Computed values

When Tl3Rh2Pr3 (P-62m) is calculated with DFT (r2SCAN) (remark: 4f moments left out), the total magnetization per formula unit is 0.00 μ_B.
We ran HSE06+D3 on ThOSe (P4/nmm) and found that its total magnetization per formula unit is 0.00 μ_B.